First-principles data

compound; space group; functional; remark; total spin moment [μB/formula unit]
In4GeP4F24Cl2; C2, No. 5; r²SCAN+rVV10; -; 0.00
PtFe; Pm-3m, No. 221; DFT (r2SCAN); not the ground state; 3.61
RbNaI2O6; Pc, No. 7; DFT (r2SCAN); -; 0.00
Al2RuSi; C2/m, No. 12; DFT (r2SCAN); -; 0.00
InAuTe2; P-4m2, No. 115; DFT (r2SCAN); -; 0.00
FeCo2Si6; I4/mmm; DFT (r2SCAN); -; 0.00
Ga4ZnAs4S; Cm, No. 8; DFT (r2SCAN); -; 0.00
ScPS; Pnma, No. 62; DFT (r2SCAN); -; 0.00
USc3K3Se8; R-3m, No. 166; r²SCAN+rVV10; -; 2.00
VZrS2; Pmma, No. 51; DFT (PBEsol); -; 0.14
B2 CoSi; -; DFT (LDA); -; 0.23
Pt8Ni3Co; Pm-3m, No. 221; DFT (PBEsol); another spin order may be lower; 8.21
Cu3LiO3; P4/mmm, No. 123; DFT (PBE); -; 0.00
tetragonal BaO2; I4/mmm; hybrid DFT (HSE06); -; 0.00
KAsP2O7; P-1, No. 2; DFT (r2SCAN); -; 0.00
Co3Ta2Si; P63/mmc, No. 194; DFT (r2SCAN); -; 0.39
ZnMoVTi; P4mm, No. 99; DFT (r2SCAN); -; 0.00
BiIrSr4; C2/c, No. 15; DFT (r2SCAN); -; 0.22
V2CaBaO6; P4/mmm, No. 123; DFT (PBE); "doubtful; another spin order may be lower"; 0.74
HgGdNaF6; P3, No. 143; DFT (r2SCAN); -; 7.00
CeO; R3m, No. 160; DFT (PBE); not the ground state; 0.27
InBeCdAgTe4; I-4, No. 82; DFT (r2SCAN); -; 0.00
CrZnCuF6; P-31c, No. 163; PBE+U; another spin order may be lower; 3.00
MnWB8; P2/m, No. 10; DFT (LDA); -; 0.50
MnCr2PbSe6; R3; TM; another spin order may be lower; 9.00
Ca2Sb2O7; Imma, No. 74; r²SCAN+U; -; 0.00
VMo3Se3Te5; P3m1, No. 156; r²SCAN+rVV10; another spin order may be lower; 1.00
TaTh2BiO8; I-42m, No. 121; DFT (r2SCAN); -; 0.00
TlTi6Sb; Pm-3, No. 200; DFT (r2SCAN); the magnetic order is undecided; 6.76
UThO4; P4/mmm, No. 123; DFT (r2SCAN); -; 0.00
SnIrMn; F-43m, No. 216; r²SCANh; in its own antiferromagnetic order; 0.00
LiOH·H2O; Ama2, No. 40; r²SCAN+rVV10; -; 0.00